Simulation summary

Compound; Space group; Theory; Result
Ru4Sr2Ge2AsP; Amm2, No. 38; r2SCAN; "conventional cell volume 377.3 Å³; number of atoms in the cell 20; volume per atom 18.86 Å³"
Sc2RbNTe2; P4/mmm, No. 123; r2SCAN; conventional cell volume (Z = 1) 159.7 Å³